Compound  Symmetry  Case  Functional  Remark  Result
YB<sub>2</sub>C<sub>2</sub>  I4/mcm, #140  -  r2SCAN  -  d<sub>NN</sub>(B–C) 1.51 Å; d<sub>NN</sub>(Y–C) 2.69 Å
Fr<sub>2</sub>AsOF<sub>5</sub>  I4mm, #107  -  LDA  -  static dielectric constant 5.4
Sc<sub>6</sub>CrSb<sub>2</sub> (scandium chromium antimonide)  P-62m, #189  -  r2SCAN  -  DOS at E<sub>F</sub> 0.28 per eV per atom
Na2Ba2UO2S4  P-1  S vacancy, site 2i at 0.32 0.66 0.82  r2SCAN with HSE06 band edges  further charges may be stable  zero-phonon energy for electron capture at a centre of charge +2 1.63 eV; lattice reorganization energy λ (e⁻ capture, initial q = +2) 0.51 eV; avg. phonon energy (e⁻ capture at q = +2) 38 meV; Huang–Rhys factor S (lower bound, electron capture, q = +2) 13.5; classical NMP barrier (e⁻ capture, initial charge state +2) 0.61 eV; emission maximum assuming radiative electron capture by a center of charge +2 1.12 eV